Gd2AgSi3 (No. 70) by r2SCAN+rVV10 → cell volume 1924 Å³, number of atoms in the cell 96, volume per atom 20.04 Å³
TiSCl (No. 59) by vdW-DF3-opt2 → cell volume 115.3 Å³, number of atoms in the cell 6
MgCdF4 (Cmmm) by PBE → cell volume (12 atoms) 162.9 Å³
YBe2 (No. 191) by r²SCAN → cell volume 50.52 Å³, number of atoms in the cell 3, volume per atom 16.84 Å³
HfIr4Al3 (No. 123) by PBEsol → cell volume 115.1 Å³, number of formula units Z 1, volume per atom 14.39 Å³
C21H17NO (Pc) by r2SCAN+rVV10 → cell volume 741.6 Å³, number of formula units Z 2
β-YPS by SevenNet-0 (machine-learned potential) → cell volume (Z = 2) 295.7 Å³
BiAlSe2F4 (No. 14) by r2SCAN+rVV10 → cell volume 1101 Å³, number of formula units Z 8, volume per atom 17.20 Å³
SrAl2Si2 (No. 164) by PBE → cell volume 114.2 Å³, number of atoms in the cell 5
CaCu2O4 (I41/a) by r²SCAN → cell volume (28 atoms) 305.8 Å³, volume per atom 10.92 Å³
LiCrNH (No. 123) by r²SCAN → cell volume (Z = 1) 31.88 Å³
ZrTaC2 (Fd-3m) by PW91 → cell volume (64 atoms) 774.1 Å³, volume per atom 12.10 Å³
Ba2LuBO2N2 (No. 123) by r²SCAN → cell volume 138.6 Å³, number of formula units Z 1
Ti2MnIr2CuGa2 (No. 115) by r²SCAN → cell volume 108.9 Å³, number of atoms in the cell 8, volume per atom 13.62 Å³
GaAl2BSb4 (No. 38) by LDA → cell volume (Z = 2) 405.6 Å³
Sc2AuIn (No. 123) by BLYP → cell volume (Z = 1) 88.55 Å³, volume per atom 22.14 Å³
Cd3HgSeTe3 (Amm2) by LDA → cell volume (16 atoms) 411.2 Å³, volume per atom 25.70 Å³
Ti4CO2 (C2/c) by r2SCAN+rVV10 → cell volume 304.6 Å³, number of atoms in the cell 28
BaSe2S (No. 113) by r2SCAN+rVV10 → cell volume 219.9 Å³, number of atoms in the cell 8
Sc6P3Se2S (No. 12) by r²SCAN → cell volume 460.3 Å³, number of atoms in the cell 24
Li2BaSiSe4 (No. 40) by HSEsol → cell volume 1607 Å³, number of formula units Z 8
Ti6RuCu3 (P4/mmm) by r2SCAN+rVV10 → cell volume (10 atoms) 148.2 Å³
beta-plumbic oxide by PBE → cell volume (Z = 2) 89.02 Å³, volume per atom 14.84 Å³
Pd3Pt5In4 (P-1) by r²SCAN → cell volume (Z = 1) 199.3 Å³